First-principles data

Crystal	Space group	Theory	Result
ScY2B6	P6/mmm	PBE	unit cell volume (9 atoms) 103.0 Å³
PuO2Cl2	Pnma	r²SCAN	unit cell volume (Z = 4) 432.2 Å³
CuAg3	P4/nmm	r²SCAN	unit cell volume (Z = 2) 126.6 Å³; volume per atom 15.83 Å³
In2Al2As3P	R3m	r²SCAN	unit cell volume (hexagonal axes) 598.4 Å³; number of formula units Z 3; volume per atom 24.93 Å³
Y2STe2	Amm2	PBE	unit cell volume (Z = 2) 342.2 Å³
BNH5I	Cmc21	rev-vdW-DF2	unit cell volume 393.7 Å³; number of formula units Z 4; volume per atom 12.30 Å³
Cs3NaS2	P-4m2	WC	unit cell volume 231.3 Å³; number of atoms in the cell 6
AlZnLiBa	R3m	SevenNet-0 (machine-learned potential)	unit cell volume (hexagonal axes, 12 atoms) 312.4 Å³